{"compound": "Sr4RhTaO8", "space_group": "Cmmm", "method": "r²SCAN", "dimensionless Fröhlich coupling strength for electrons": 2.05, "Eb (electron polaron) [meV]": 121, "hole Fröhlich parameter αh": 4.03, "hole polaron stabilization energy [meV]": 244, "average LO phonon energy [meV]": 56}
{"compound": "barium selenite (BaSeO3)", "space_group": "Pnma", "method": "r²SCAN", "dimensionless Fröhlich coupling strength for electrons": 7.66, "hole Fröhlich parameter αh": 6.80, "average LO phonon energy [meV]": 37}
{"compound": "Dy3TaO7", "space_group": "C222_1", "method": "r²SCAN", "dimensionless Fröhlich coupling strength for electrons": 3.31, "Eb (electron polaron) [meV]": 245, "hole Fröhlich parameter αh": 3.84, "hole polaron stabilization energy [meV]": 288, "polaron mass for holes [m_e]": 5.2}
{"compound": "SrCaMgBi2", "space_group": "Cmc2_1", "method": "r2SCAN+rVV10 and r2SCAN", "dimensionless Fröhlich coupling strength for electrons": 0.673, "Eb (electron polaron) [meV]": 12, "polaron-renormalized electron effective mass [m_e]": 0.32, "hole Fröhlich parameter αh": 0.499, "hole polaron stabilization energy [meV]": 9.1, "polaron mass for holes [m_e]": 0.19}
{"compound": "Ca2PtO4", "space_group": "Pbam", "method": "r²SCAN", "dimensionless Fröhlich coupling strength for electrons": 2.13, "Eb (electron polaron) [meV]": 128, "polaron-renormalized electron effective mass [m_e]": 1.9, "average LO phonon energy [meV]": 59}
{"compound": "AgTa(PO4)2", "space_group": "C2/m", "method": "r²SCAN", "dimensionless Fröhlich coupling strength for electrons": 4.30, "Eb (electron polaron) [meV]": 293, "average LO phonon energy [meV]": 67}
{"compound": "MgCdSeS", "space_group": "P3m1", "method": "r2SCAN+rVV10 and r2SCAN", "dimensionless Fröhlich coupling strength for electrons": 0.679, "Eb (electron polaron) [meV]": 25, "polaron-renormalized electron effective mass [m_e]": 0.22, "hole Fröhlich parameter αh": 1.68, "hole polaron stabilization energy [meV]": 63, "polaron mass for holes [m_e]": 2.0}
{"compound": "Ca3Ge2P4", "space_group": "P2_1/c", "method": "r²SCAN", "dimensionless Fröhlich coupling strength for electrons": 0.720, "Eb (electron polaron) [meV]": 27, "polaron-renormalized electron effective mass [m_e]": 0.77, "hole Fröhlich parameter αh": 0.728, "hole polaron stabilization energy [meV]": 27, "polaron mass for holes [m_e]": 0.76}
{"compound": "ZnInGaSe3S", "space_group": "P1", "method": "r2SCAN+rVV10 and r2SCAN", "dimensionless Fröhlich coupling strength for electrons": 0.493, "Eb (electron polaron) [meV]": 14, "polaron-renormalized electron effective mass [m_e]": 0.19, "hole Fröhlich parameter αh": 1.02, "hole polaron stabilization energy [meV]": 30, "average LO phonon energy [meV]": 29}
{"compound": "dolomite-type SrMg(CO3)2", "method": "r²SCAN", "dimensionless Fröhlich coupling strength for electrons": 6.29, "hole Fröhlich parameter αh": 11.9, "average LO phonon energy [meV]": 48}
{"compound": "YPS", "space_group": "Pnma", "method": "r²SCAN", "dimensionless Fröhlich coupling strength for electrons": 0.546, "Eb (electron polaron) [meV]": 18, "average LO phonon energy [meV]": 32}
{"compound": "SmZrF7", "space_group": "P21", "method": "r²SCAN", "dimensionless Fröhlich coupling strength for electrons": 10.4, "hole Fröhlich parameter αh": 25.8, "average LO phonon energy [meV]": 51}
{"compound": "AgBiSeS", "space_group": "P6_3mc", "method": "r2SCAN+rVV10 and r2SCAN", "dimensionless Fröhlich coupling strength for electrons": 0.689, "Eb (electron polaron) [meV]": 14, "hole Fröhlich parameter αh": 1.62, "hole polaron stabilization energy [meV]": 36}
{"compound": "niobium dioxide (NbO2)", "space_group": "P2_1/c", "method": "r²SCAN", "dimensionless Fröhlich coupling strength for electrons": 1.03, "Eb (electron polaron) [meV]": 58, "polaron-renormalized electron effective mass [m_e]": 1.9, "hole Fröhlich parameter αh": 1.41, "hole polaron stabilization energy [meV]": 81, "average LO phonon energy [meV]": 56}
{"compound": "Ba3HfSn2O9", "space_group": "P-3m1", "method": "r²SCAN", "dimensionless Fröhlich coupling strength for electrons": 1.62, "Eb (electron polaron) [meV]": 102, "polaron-renormalized electron effective mass [m_e]": 0.43, "hole Fröhlich parameter αh": 3.77, "hole polaron stabilization energy [meV]": 246, "polaron mass for holes [m_e]": 4.6}
{"compound": "gallium tantalate (GaTaO4)", "space_group": "I4_1md", "method": "r²SCAN", "dimensionless Fröhlich coupling strength for electrons": 2.52, "Eb (electron polaron) [meV]": 203, "polaron-renormalized electron effective mass [m_e]": 1.6, "hole Fröhlich parameter αh": 3.44, "hole polaron stabilization energy [meV]": 281, "polaron mass for holes [m_e]": 4.1}
{"compound": "tellurium dioxide (TeO2)", "space_group": "P-1", "method": "r2SCAN+rVV10 and r2SCAN", "dimensionless Fröhlich coupling strength for electrons": 2.09, "Eb (electron polaron) [meV]": 127, "polaron-renormalized electron effective mass [m_e]": 1.1, "hole Fröhlich parameter αh": 3.58, "hole polaron stabilization energy [meV]": 221}
{"compound": "Ca5VN5", "space_group": "Pbcm", "method": "r²SCAN", "dimensionless Fröhlich coupling strength for electrons": 1.58, "Eb (electron polaron) [meV]": 93, "polaron-renormalized electron effective mass [m_e]": 0.91, "hole Fröhlich parameter αh": 2.91, "hole polaron stabilization energy [meV]": 175, "polaron mass for holes [m_e]": 4.4}
{"compound": "Rb4Al2S5", "space_group": "Pna2_1", "method": "r2SCAN+rVV10 and r2SCAN", "dimensionless Fröhlich coupling strength for electrons": 2.54, "Eb (electron polaron) [meV]": 59, "polaron-renormalized electron effective mass [m_e]": 0.56, "hole Fröhlich parameter αh": 10.6, "average LO phonon energy [meV]": 22}
{"compound": "kuksite (Pb3Zn3(TeO6)(PO4)2)", "method": "r²SCAN", "dimensionless Fröhlich coupling strength for electrons": 3.30, "Eb (electron polaron) [meV]": 127, "polaron-renormalized electron effective mass [m_e]": 1.0, "hole Fröhlich parameter αh": 8.28, "average LO phonon energy [meV]": 37}
{"compound": "γ-lead tetragermanate", "method": "r²SCAN", "dimensionless Fröhlich coupling strength for electrons": 6.38, "average LO phonon energy [meV]": 51}
{"compound": "potassium hydrogen disulfate (KHS2O7)", "space_group": "P2_1/c", "method": "r²SCAN", "dimensionless Fröhlich coupling strength for electrons": 3.96, "Eb (electron polaron) [meV]": 192, "polaron-renormalized electron effective mass [m_e]": 1.7, "hole Fröhlich parameter αh": 24.7, "average LO phonon energy [meV]": 46}
{"compound": "K8SnSb4", "space_group": "Fd-3m", "method": "r2SCAN+rVV10 and r2SCAN", "dimensionless Fröhlich coupling strength for electrons": 0.597, "Eb (electron polaron) [meV]": 10, "polaron-renormalized electron effective mass [m_e]": 0.19, "average LO phonon energy [meV]": 17}
{"compound": "SrCa2As2", "space_group": "P-3m1", "method": "r2SCAN+rVV10 and r2SCAN", "dimensionless Fröhlich coupling strength for electrons": 1.57, "Eb (electron polaron) [meV]": 40, "polaron-renormalized electron effective mass [m_e]": 0.97, "hole Fröhlich parameter αh": 1.85, "hole polaron stabilization energy [meV]": 47, "polaron mass for holes [m_e]": 1.3}
{"compound": "RuIn3", "space_group": "P42/mnm", "method": "r²SCAN", "dimensionless Fröhlich coupling strength for electrons": 0.386, "Eb (electron polaron) [meV]": 9.1, "polaron-renormalized electron effective mass [m_e]": 0.78, "hole Fröhlich parameter αh": 0.305, "hole polaron stabilization energy [meV]": 7.2, "polaron mass for holes [m_e]": 0.44}
{"compound": "Ca3N2", "space_group": "C2/m", "method": "r²SCAN", "dimensionless Fröhlich coupling strength for electrons": 1.18, "Eb (electron polaron) [meV]": 63, "polaron-renormalized electron effective mass [m_e]": 0.39, "hole Fröhlich parameter αh": 2.89, "hole polaron stabilization energy [meV]": 159, "polaron mass for holes [m_e]": 3.5}
{"compound": "HfNiGe", "space_group": "F-43m", "method": "r²SCAN", "dimensionless Fröhlich coupling strength for electrons": 0.202, "Eb (electron polaron) [meV]": 6.8, "polaron-renormalized electron effective mass [m_e]": 0.69, "hole Fröhlich parameter αh": 0.217, "hole polaron stabilization energy [meV]": 7.3}
{"compound": "Ca3Al2N4", "space_group": "P2_1/c", "method": "r²SCAN", "dimensionless Fröhlich coupling strength for electrons": 1.26, "Eb (electron polaron) [meV]": 82, "polaron-renormalized electron effective mass [m_e]": 0.52, "average LO phonon energy [meV]": 64}
{"compound": "CuRhGeS4", "space_group": "Imma", "method": "r²SCAN", "dimensionless Fröhlich coupling strength for electrons": 0.239, "Eb (electron polaron) [meV]": 6.4, "polaron-renormalized electron effective mass [m_e]": 0.41, "hole Fröhlich parameter αh": 0.356, "hole polaron stabilization energy [meV]": 9.5, "polaron mass for holes [m_e]": 0.75}
{"compound": "Cu2MgIn2S5", "space_group": "Cm", "method": "r²SCAN", "dimensionless Fröhlich coupling strength for electrons": 0.285, "Eb (electron polaron) [meV]": 10, "polaron-renormalized electron effective mass [m_e]": 0.15, "hole Fröhlich parameter αh": 0.834, "hole polaron stabilization energy [meV]": 31, "polaron mass for holes [m_e]": 1.0}
{"compound": "Ba2TeF2", "space_group": "I4/mmm", "method": "r2SCAN+rVV10 and r2SCAN", "dimensionless Fröhlich coupling strength for electrons": 2.91, "Eb (electron polaron) [meV]": 79, "polaron-renormalized electron effective mass [m_e]": 1.3, "average LO phonon energy [meV]": 26}
{"compound": "BaP3", "space_group": "C2/m", "method": "r2SCAN+rVV10 and r2SCAN", "dimensionless Fröhlich coupling strength for electrons": 0.698, "Eb (electron polaron) [meV]": 15, "polaron-renormalized electron effective mass [m_e]": 0.46, "hole Fröhlich parameter αh": 1.01, "hole polaron stabilization energy [meV]": 21, "polaron mass for holes [m_e]": 0.88}